Calculated properties

Cr$_{2}$Pd$_{3}$Pt$_{5}$ (space group Pm, No. 6), no spin by DFT-LDA -> density of states within about 0.2 eV of the Fermi energy 1.178 states/eV per atom
Hf$_{3}$RhPd$_{2}$Al$_{3}$, thin film exposing the (10-10) face, about 12 Å thick (on the ordered crystal's own axes), with Pt for the outermost Pd by r2SCAN meta-GGA -> density of states within about 0.2 eV of the Fermi energy 0.632 states/eV per atom
ZrTi$_{2}$Te$_{6}$ (space group P-31m, No. 162) by BEEF-vdW -> density of states within about 0.2 eV of the Fermi energy 0.488 states/eV per atom
Pd2Pt2Al (space group C2/m) by DFT (PBEsol) -> density of states within about 0.2 eV of the Fermi energy 0.810 states/eV per atom, G$_{H}$ 53.10 GPa, Hill-averaged Young's modulus 147.6 GPa, VRH Poisson's ratio 0.390, longitudinal acoustic velocity (polycrystalline average) 4.525 km s⁻¹, isotropic aggregate V$_{S}$ 1.921 km s⁻¹
CaNi$_{2}$LiZn$_{2}$ (space group P-3m1, No. 164) by HSE06 hybrid DFT -> density of states within about 0.2 eV of the Fermi energy 0.370 states/eV per atom
LaScGa$_{2}$ (space group Fm-3m, No. 225) by HSE06 hybrid DFT -> density of states within about 0.2 eV of the Fermi energy 0.370 states/eV per atom, mean carrier speed at the Fermi energy 6.449 10⁵ m/s
Sc$_{2}$PdCuAl$_{4}$ (space group Amm2, No. 38) by r2SCAN+rVV10 -> density of states within about 0.2 eV of the Fermi energy 0.285 states/eV per atom
MgTiNi$_{4}$ (space group F-43m, No. 216) by LAK -> density of states within about 0.2 eV of the Fermi energy 0.737 states/eV per atom
RhNiPd$_{4}$ (space group Amm2, No. 38) by BLYP -> density of states within about 0.2 eV of the Fermi energy 1.710 states/eV per atom, near-E$_{F}$ spin polarization -53.84 %, largest local magnetic moment (spin contribution) 0.989 μB
LaV$_{2}$Si$_{2}$C (space group P4/mmm, No. 123), +2.4% shear strain between [100] and [001] by WC -> density of states within about 0.2 eV of the Fermi energy 0.608 states/eV per atom
Co$_{6}$BSiGe (space group P-6, No. 174), no spin by DFT (PBEsol) -> density of states within about 0.2 eV of the Fermi energy 1.607 states/eV per atom, energy relative to the ferromagnetically initialized state 32.94 meV per Co atom
Mg3RuPd2Sn3 (space group P-62m), (10-10) surface, 13.1 Å film by HISS -> density of states within about 0.2 eV of the Fermi energy 0.413 states/eV per atom
Sr$_{2}$Cu$_{2}$Zn (space group Immm, No. 71) by optB86b-vdW -> density of states within about 0.2 eV of the Fermi energy 0.508 states/eV per atom
kotulskite (PdTe) (space group P63/mmc), -0.5% biaxial strain in the (0001) plane by r2SCAN meta-GGA -> density of states within about 0.2 eV of the Fermi energy 0.515 states/eV per atom, mean carrier speed at the Fermi energy 5.772 10⁵ m/s, strain energy 0.547 meV atom⁻¹, average in-plane normal stress (+ tensile, − compressive) -0.785 GPa
Mn2SnPb3 (space group Fmm2), -1.2% biaxial strain in the (001) plane by r2SCAN meta-GGA -> density of states within about 0.2 eV of the Fermi energy 0.702 states/eV per atom, near-E$_{F}$ spin polarization -35.02 %, largest local magnetic moment (spin contribution) 3.591 μB
WPt (space group Pmma, No. 51), on the lattice of TaPt by DFT (PBEsol) -> density of states within about 0.2 eV of the Fermi energy 0.712 states/eV per atom, mean carrier speed at the Fermi energy 3.788 10⁵ m/s, intraband plasma frequency ω$_{p}$ (isotropic average) 4.936 eV, ρ × λ (directional average) 9.933 10⁻¹⁶ Ω m²